Simulation summary

Task: estimate the DFT (r2SCAN) result for Al3C3Ta4Y2 [#15].
Answer: (ρλ)_max (worst transport axis) 33.7 ×10⁻¹⁶ Ω m² and spin polarisation of the current 8 %

Task: estimate the DFT (r2SCAN) result for the (110) surface of Ag2Ca5Ga [#140] (outermost layer 2 Ca, subsurface Ca2Ga2).
Answer: vacuum work function 2.87 eV

Q: What does DFT (r2SCAN) give for BeF6GdRb [#11]?
A: The size of the Gd NMR quadrupolar coupling C_Q is 242 MHz, the max. NQR freq. (Gd) is 129 MHz, the V_zz(Be) is -0.065 ×10²¹ V/m², the EFG asymmetry parameter η at the Be site is 0.93, the size of the Be NMR quadrupolar coupling C_Q is 0.083 MHz and the max. NQR freq. (Be) is 0.047 MHz.

Task: estimate the r²SCAN+rVV10 result for Au (111) [Fm-3m]/RbLaSe2 (10-14) [R-3m], fit 2.
Answer: minimum interfacial distance 2.67 Å and interface dipole 1.70 eV